Computed values

Crystal; Symmetry; Case; Functional; Remark; Result
CsV(C2O4)2·6H2O; C2/m, #12; -; r2SCAN+U+rVV10; -; "field gradient Vzz (Cs) -7.37 ×10²¹ V/m²; field gradient's asymmetry (Cs) 0.54; quadrupole coupling size (Cs) 0.611 MHz; highest NQR line (Cs) 0.127 MHz; field gradient Vzz (V) -8.36 ×10²¹ V/m²; field gradient's asymmetry (V) 0.77"
Sr2MgAsP; Cmc21, #36; -; r2SCAN+SOC; -; undoped carriers of each sign (900 K) 6.6e+15 per cm³
Mg4Se3S; Pmn21, #31; point defect Cr_Mg, 2a position with (x, y, z) = (0, 0.15, 0); r2SCAN+rVV10 with HSE06 band edges; -; "zero phonon line (electron capture at charge +1) 2.48 eV; relaxation energy (electron capture at charge +1) 0.48 eV; mean phonon energy (electron capture at charge +1) 34 meV; lower bound on the Huang Rhys factor (electron capture at charge +1) 14.2; classical barrier to nonradiative capture (electron capture at charge +1) 2.05 eV; emission peak if radiative (electron capture at charge +1) 1.99 eV"
L12 Pt3Ga; Pm-3m; -; PET-MAD-S 1.6 (machine-learned potential); -; lowest optical phonon at the zone centre (negative if imaginary) 96.15 cm⁻¹
Zr3NiRhPdAl3; P-6; (11-21) surface, ending in RhPd over 2 Zr; DFT (r2SCAN); -; work function 4.09 eV
Pb2CuUS5; Cmc21, #36; -; DFT (r2SCAN); -; "nearest neighbours (Cu–S) 2.28 Å; nearest neighbours (U–S) 2.59 Å; nearest neighbours (Pb–S) 2.83 Å"
SrV2O5; Pmmn; -; r2SCAN+U; -; formation energy -2.81 eV per atom
Zr2SiAsTe2; P-4m2; +2.25% biaxial strain in the (001) plane; r2SCAN+rVV10; -; volume 23.7 Å³ per atom
Ba2Al3Si; Pmm2, #25; -; DFT (r2SCAN); -; states at the Fermi level 0.52 per eV per atom
GdAgOSe; P4bm, #100; -; DFT (r2SCAN); -; "mean Bader basin volume (Ag) 18.6 Å³; mean Bader basin volume (Gd) 15.8 Å³; mean Bader basin volume (O) 12.6 Å³; mean Bader basin volume (Se) 28.0 Å³"
SmBi3S6; P21/m; -; r2SCAN+rVV10; -; bulk modulus 55 GPa
Mg4YSc3Ir2; Amm2, #38; biaxial ε∥ = -1.5%, (010) plane; DFT (r2SCAN); -; lowest optical phonon at the zone centre (negative if imaginary) 89.97 cm⁻¹
HfRu4Sn3; I4/mmm, #139; -; DFT (r2SCAN); -; "plasma frequency 2.47 eV; rms Fermi velocity 4.16 ×10⁵ m/s; resistivity times mean free path 43.6 ×10⁻¹⁶ Ω m²; lowest plasma frequency 2.08 eV; highest plasma frequency 2.65 eV; resistivity times mean free path along best axis 40.3 ×10⁻¹⁶ Ω m²"
KPrS2; R-3m, #166; biaxial ε∥ = -0.8%, (0001) plane; DFT (r2SCAN); -; "spin polarisation near the Fermi level 100 %; largest spin moment on one atom 1.894 μB"
MgCdS2; P3m1, #156; -; CHGNet 0.3.0+D3(BJ) (machine-learned potential); without LO-TO splitting; highest zone-center phonon 276 cm⁻¹
BaCaBiI; R-3m, #166; -; r2SCAN+rVV10; -; "electron density of states mass 1.3 m_e; effective density of conduction states at 300 K 3.6e+19 per cm³; distance to the next conduction band 0.52 eV; hole mass 5.4 m_e; hole density of states mass 9.1 m_e; effective density of valence states at 300 K 6.9e+20 per cm³"
Sr7In3O2; Cmmm, #65; (1 1 0) surface plane, terminated by a half layer of Sr, with SrO, Sr and In beneath; DFT (r2SCAN); -; surface energy 0.65 J/m²
MoSi; Pm-3m; -; RPA@r2SCAN; -; formation energy -0.04 eV per atom
ScCu4Au; F-43m, #216; -; DFT (r2SCAN); -; states at Fermi level with spin-orbit coupling 0.51 per eV per atom
Ca2MgRhO6; R-3, #148; -; v2-sregTM; -; calculated band gap 0.00 eV
BeCdO2; I-42d; at 12 GPa; DFT (r2SCAN); -; "lowest optical phonon at the zone centre (negative if imaginary) 127.2 cm⁻¹; mean electronic relative permittivity 4.208; long-wavelength refractive index (mean over directions) 2.051; birefringence (extraordinary less ordinary index) -0.004"
Rh3SiB; P21/m; -; DFT (r2SCAN); -; "interband ε2 (3 eV) 14; interband ε2 (5 eV) 9.4"
YIrPdIn; F-43m; -; DFT (r2SCAN); -; "absorption of a small sphere in water (400 to 700 nm) 23 μm²/μm³; absorption of a small sphere in water (700 to 1350 nm) 5.7 μm²/μm³"
Sc3MgO; Pmmm, #47; -; DFT (r2SCAN); -; "interband ε2 (0.5 eV) 33; interband ε2 (0.75 eV) 31; interband ε2 (1 eV) 22; interband ε2 (1.25 eV) 19; interband ε2 (1.5 eV) 25; interband ε2 (2 eV) 16"